With r²SCAN, we obtain for Ti3P (space group I-4) an unscreened Drude plasma frequency ħω_p of 1.43 eV, a smallest eigenvalue of the unscreened plasma frequency tensor of 1.29 eV, a ħω of the lowest plasmon of 19.06 eV, a negative of the ratio of the real to the imaginary part of the permittivity at 633 nm of 0.04, a fraction of incident sunlight absorbed by an opaque specimen of 42 % and a daylight transmittance of a 10 nm film of 23 %. With r²SCAN, we obtain for the (0001) surface of RhBO3 (space group R-3c) (ending in half a plane of Rh over BO3) an offset of occupied surface levels above the VB edge of 0.20 eV, a surface LUMO depth below the bulk conduction band minimum of 1.10 eV and a scalar surface stress ½ Tr f (positive if tensile) of -2.3 N/m. Calculations on Mo7W5 (space group C2/m) with r²SCAN (remark: metallic, and in good metals electrons carry most of the heat) yield a K/G of 2.09, a longitudinal elastic wave velocity (vl) of 5.86 km/s, a S-wave velocity VS of 3.17 km/s, an average speed of sound of 3.53 km/s, a Debye temperature θD of 420 K and a minimum lattice thermal conductivity of 1.1 W/m-K. With r²SCAN, we obtain for AlGaAu2Ca (space group P4/nmm) a N(EF) of 0.39 per eV per atom. With GGA-PBEsol, we obtain for a (211)-oriented surface of SnAlTa6 (space group Pm-3) a surface energy per unit area of 2.19 J/m². Calculations on YCe2K3S6 (space group C2/m) with r²SCAN+rVV10 yield a per-atom electron population of the occupied K(3p) states of 6.0, an occupied K 3p band center relative to the valence band maximum of -14.54 eV, a per-atom electron population of the occupied Ce(5d) states of 1.7, a per-atom electron population of the occupied Ce(4f) states of 1.2, an occupied Ce 4f band center relative to the valence band maximum of -0.34 eV and a per-atom electron population of the occupied Y(4d) states of 1.7. Calculations on a tungsten-for-copper substitution (WCu) in ZnCu2GeTeS3 (space group Cm) with the study of a defect (r²SCAN, along one configuration coordinate) yield a defect emission linewidth (FWHM) at T = 300 K of 0.19 eV and a total Huang-Rhys (HR) factor of the defect centre of 5.2. With HSE, we obtain for a (010)-oriented surface of W3In2O12 (space group Pbcn) (terminated by 4 O over W and 2 W, from the bulk band edges) a surface IP of 11.17 eV. With r²SCAN+rVV10, we obtain for C4H12AlN (space group P21/c) a principal component of the electric field gradient at the nitrogen site of -6.91 ×10²¹ V/m², a (Vxx − Vyy)/Vzz at the N site of 0.86, a size of the N NMR quadrupolar coupling CQ of 3.41 MHz, a maximum nitrogen nuclear quadrupole resonance (NQR) frequency of 3.29 MHz, a principal component of the electric field gradient at the aluminum site of -3.89 ×10²¹ V/m² and a (Vxx − Vyy)/Vzz at the Al site of 0.84. Calculations on HgMg2As2 (space group Ibca) with r²SCANh yield a volume of 24.4 Å³ per atom. With r²SCAN, we obtain for Y3Mg3Au2Ga (space group P-62m) an yttrium 4d density of states at the Fermi energy per eV per yttrium atom of 1.05, a gold 5d density of states at the Fermi energy per eV per gold atom of 0.060, a gallium 4s density of states at the Fermi energy per eV per gallium atom of 0.015 and a gallium 4p density of states at the Fermi energy per eV per gallium atom of 0.78. With r²SCAN+rVV10, we obtain for PdSb2S4 (space group P21/c) an average electron effective mass of 0.81 m_e. With r²SCAN + spin-orbit coupling, we obtain for Ge3AsP2 (space group C2/m) (remark: The undoped crystal's own electrons and holes change the coefficient by 10 μV/K or more up to 10¹⁹ per cm³ at 900 K, and the second set's often at heavier doping and lower temperature too. Those values hang on the gap, and on giving electrons and holes the same relaxation time. r2SCAN usually makes a gap too narrow. HSE06 gives these bands a gap of 1.07 eV) an undoped Seebeck coefficient at 600 K in the density-of-states scattering model of 149 uV/K and an undoped Seebeck coefficient at 900 K in the density-of-states scattering model of 201 uV/K. With r²SCAN shifted to the HSE06 gap, we obtain for CrGeON (space group Pmc21) an a-axis refractive index at 589 nm of 3.37, an index of refraction along b at a wavelength of 589 nm of 2.41 and an index of refraction for c-polarized light (589 nm) of 2.85. With LDA, we obtain for H4GeNCl3 (space group R3) (pressure: 2 GPa) a volume of 14.4 Å³ per atom. With r²SCAN+rVV10, we obtain for GeTe (space group P3m1) a N(EF) of 0.10 per eV per atom.